First-principles data

CoBe5 (F-43m)
functional: DFT-r2SCAN
⟨q_Bader⟩(Co): -2.29 e
⟨q_Bader⟩(Be): 1.42 e

In3Cr2Cl7 (C2/m)
functional: r²SCAN+U+rVV10
⟨q_Bader⟩(In): 0.81 e
⟨q_Bader⟩(Cr): 1.39 e
⟨q_Bader⟩(Cl): -0.74 e

MoO10Se2Y2 (P-1, no. 2)
functional: DFT-r2SCAN
⟨q_Bader⟩(Y): 2.34 e
⟨q_Bader⟩(Mo): 2.75 e
⟨q_Bader⟩(Se): 2.11 e
⟨q_Bader⟩(O): -1.17 e

BiFe(SeO3)3 (P212121)
functional: r²SCAN+U
⟨q_Bader⟩(Bi): 2.09 e
⟨q_Bader⟩(Fe): 2.00 e
⟨q_Bader⟩(Se): 2.10 e
⟨q_Bader⟩(O): -1.16 e

CH14CoN11O7 (I4_1md, no. 109)
functional: r²SCAN+rVV10
⟨q_Bader⟩(Co): 1.29 e
⟨q_Bader⟩(C): 1.42 e
⟨q_Bader⟩(O): -0.64 e
⟨q_Bader⟩(N): -0.44 e
⟨q_Bader⟩(H): 0.47 e

S7Sn2Sr3 (Pbam, no. 55)
functional: DFT-r2SCAN
⟨q_Bader⟩(Sr): 1.56 e
⟨q_Bader⟩(Sn): 1.58 e
⟨q_Bader⟩(S): -1.12 e

CNbSnV (P-3m1, no. 164)
functional: DFT-r2SCAN
⟨q_Bader⟩(Nb): 1.26 e
⟨q_Bader⟩(V): 1.22 e
⟨q_Bader⟩(Sn): -0.63 e
⟨q_Bader⟩(C): -1.86 e

Rb3Bi2NpSe6 (C2/m)
functional: r²SCAN+rVV10
⟨q_Bader⟩(Rb): 0.78 e
⟨q_Bader⟩(Bi): 1.19 e
⟨q_Bader⟩(Np): 1.80 e
⟨q_Bader⟩(Se): -1.09 e

C16H8Br6IS12 (P-1)
functional: r²SCAN+rVV10
⟨q_Bader⟩(C): -0.22 e
⟨q_Bader⟩(H): 0.09 e
⟨q_Bader⟩(S): 0.28 e
⟨q_Bader⟩(I): 0.16 e
⟨q_Bader⟩(Br): -0.11 e

Cd2RhSr (Cmcm, no. 63)
functional: DFT-r2SCAN
⟨q_Bader⟩(Sr): 1.34 e
⟨q_Bader⟩(Rh): -1.01 e
⟨q_Bader⟩(Cd): -0.16 e

CClIN2Sr2 (Cm, no. 8)
functional: DFT-r2SCAN
⟨q_Bader⟩(Sr): 1.62 e
⟨q_Bader⟩(C): 1.71 e
⟨q_Bader⟩(N): -1.67 e
⟨q_Bader⟩(I): -0.78 e
⟨q_Bader⟩(Cl): -0.84 e

HgS2Zn (I-42d, no. 122)
functional: DFT-r2SCAN
⟨q_Bader⟩(Hg): 0.60 e
⟨q_Bader⟩(Zn): 0.97 e
⟨q_Bader⟩(S): -0.78 e